DFT results

Within PET-OMAD-S (machine-learned potential), MgBe₇ [P6̄m2] is found to have a Voigt–Reuss–Hill shear modulus of 78.37 GPa, a polycrystalline Young's modulus (Hill) of 184.0 GPa, a maximum phonon frequency at Γ (simulation cell) of 617.7 cm⁻¹, a Poisson's ratio (Voigt–Reuss–Hill average) of 0.174, an isotropic aggregate V_P of 10.25 km/s and an isotropic aggregate V_S of 6.441 km/s.